{"formula": "La2YO3", "sg": "P-3m1", "case": "+1.2% biaxial strain in the (0001) plane", "xc": "GGA-PBEsol", "minimum optical phonon frequency ω_min at the Γ point (imaginary modes negative) [cm-1]": 107.4}
{"formula": "LaYSb", "sg": "I4/mmm", "xc": "r2SCAN+rVV10", "5d-projected local density of states at the Fermi level per eV per lanthanum atom": 0.97, "4f-projected local density of states at the Fermi level per eV per lanthanum atom": 0.12, "4d-projected local density of states at the Fermi level per eV per yttrium atom": 0.94, "5s-projected local density of states at the Fermi level per eV per antimony atom": 0.004, "5p-projected local density of states at the Fermi level per eV per antimony atom": 0.052}
{"formula": "Na2PuO4", "sg": "Pbam", "xc": "r²SCAN", "electron effective mass for density of states calculations [m₀]": 7.9, "effective density of states in the conduction band at 300 K [cm⁻³]": 5.6e+20, "E(next same-spin CB) − E(lowest CB) [eV]": 0.00, "absolute energy difference between the majority- and minority-spin conduction band edges [eV]": 0.73, "effective mass (holes) [m₀]": 2.8, "mh* (DOS) [m₀]": 9.9}
{"formula": "NiAl(110)/B-terminated NbB₂(0001) (aluminium diboride structure)", "xc": "r2SCAN+rVV10", "work of separation [J/m^2]": 3.35, "work of adhesion (capped at twice the metal surface energy) [J/m^2]": 3.35, "contact angle θ [deg]": 47, "equilibrium interface separation deq [Å]": 1.76}
{"formula": "Sr2MgZn3Ge4", "sg": "P-4m2", "xc": "r²SCAN", "450 nm reflectance [%]": 52, "550 nm reflectance [%]": 44, "633 nm reflectance [%]": 42, "650 nm reflectance [%]": 42}
{"formula": "CoSn₂/AlSb(110)", "xc": "r2SCAN with HSE06 band edges", "remark": "this method failed its lab check", "n-SBH [eV]": 1.02, "p-SBH [eV]": 0.55}
{"formula": "Ba₂PtZn₃Ga₄", "sg": "P-4m2", "xc": "r²SCAN", "average net Bader charge per Ba atom [e]": 1.24, "average net Bader charge per Pt atom [e]": -1.14, "average net Bader charge per Zn atom [e]": -0.23, "average net Bader charge per Ga atom [e]": -0.17}
{"formula": "bcc Al", "xc": "r²SCAN", "L*": 98, "CIELAB a*": 0.00, "b* (CIELAB color)": 0.00, "CIELAB chroma C*": 0.00}
{"formula": "AgAu₃Zn₄", "sg": "R-3m", "xc": "r²SCAN", "spectral width of the indefinite-permittivity range [eV]": 0.00, "absorptive part ε2 of the interband dielectric function averaged from 800 to 2500 nm": 21}
{"formula": "Sc₄COS₂", "sg": "P2/m", "xc": "r²SCAN", "imaginary part of the interband dielectric function at 0.5 eV": 20, "imaginary part of the interband dielectric function at 0.75 eV": 16, "imaginary part of the interband dielectric function at 1 eV": 8.3, "imaginary part of the interband dielectric function at 1.25 eV": 9.0, "imaginary part of the interband dielectric function at 1.5 eV": 6.0, "imaginary part of the interband dielectric function at 2 eV": 3.2}
{"formula": "KNaCu2C4", "sg": "P4/mmm", "xc": "r²SCAN", "E_form [eV/atom]": 0.23}
{"formula": "Hg3Te2IBr", "sg": "C2/m", "xc": "r2SCAN with spin–orbit coupling", "valence-band spin splitting Δv [meV]": 0.00, "valence-band spin-splitting coefficient α [eV Å]": 0.00, "conduction-band spin splitting [meV]": 0.00, "CB spin-splitting coefficient α [eV Å]": 0.00}
{"formula": "La₃Ni₄Si₂", "sg": "C2/m", "xc": "r²SCAN", "Vzz(Si) [×10²¹ V/m²]": 1.08, "silicon electric field gradient (EFG) asymmetry parameter": 0.51}
{"formula": "CaPd2Bi", "sg": "Fm-3m", "xc": "r²SCAN", "shear modulus [GPa]": 23.4, "E [GPa]": 64.2, "transverse contraction ratio": 0.37, "D_calc [g/cm3]": 9.43, "modulus of hydrostatic compression [GPa]": 84.7, "elastic anisotropy index Aᵁ": 0.78}
{"formula": "half-Heusler ScPdSb", "sg": "F-43m", "xc": "r2SCAN with spin–orbit coupling", "remark": "The undoped crystal's own electrons and holes change the coefficient by 10 μV/K or more up to 10¹⁸ per cm³ at 300 K, up to 10¹⁹ at 600 K and up to 10²⁰ at 900 K, and the second set's often at heavier doping and lower temperature too. Those values hang on the gap, and on giving electrons and holes the same relaxation time. HSE06 gives these bands a gap of 0.40 eV", "intrinsic σ/τ at 300 K [×10¹⁸ per Ω m s]": 0.021, "intrinsic σ/τ at 600 K [×10¹⁸ per Ω m s]": 0.79, "intrinsic σ/τ at 900 K [×10¹⁸ per Ω m s]": 3.3}
{"formula": "alphaII-VO(PO₄)", "xc": "r2SCAN+rVV10", "D_calc [g/cm3]": 3.51, "crystal binding energy relative to isolated atoms [eV/atom]": 5.72}